First-principles data

Q: What does DFT-r2SCAN give for orthorhombic Cu3FePt2 (Fddd)?
A: The total spin moment is 3.50 μB/formula unit.

Q: What does DFT-r2SCAN give for monoclinic MgMnNa3O5 (Cm)?
A: The total spin moment is 2.0 μB/formula unit.

Q: What does DFT-r2SCAN give for trigonal DyO6SbTi (P312) (remark: 4f moments left out)?
A: The total spin moment is 0.00 μB/formula unit.

Q: What does DFT-r2SCAN give for HfAlC (Pmma)?
A: The total spin moment is 0.00 μB/formula unit.

Q: What does r2SCAN+D4 give for monoclinic C5H6S2Cl2 (P2_1/m)?
A: The total spin moment is 0.00 μB/formula unit.

Task: estimate the DFT-r2SCAN result for orthorhombic HgLa2O6Zr (Pnnm).
Answer: total spin moment 0.00 μB/formula unit

Q: What does DFT-r2SCAN give for DyCuSi (P63/mmc) (remark: 4f moments left out)?
A: The total spin moment is 0.00 μB/formula unit.

Task: estimate the DFT-r2SCAN result for orthorhombic PbPu (Cmmm) (remark: another spin order may be lower).
Answer: total spin moment 5.95 μB/formula unit